CaLaAsTe (R3m), at 300 K
functional: r²SCAN+rVV10
lattice thermal conductivity κL: 5.6 W/m·K
isotopically pure lattice thermal conductivity: 5.7 W/m·K
κph with boundary scattering for 100 nm grains: 3.7 W/m·K
lattice thermal diffusivity (D_lat): 4.3 mm²/s
isochoric volumetric heat capacity: 1.30 MJ/(m³ K)
Cv-weighted anharmonic phonon linewidth as % of frequency: 0.82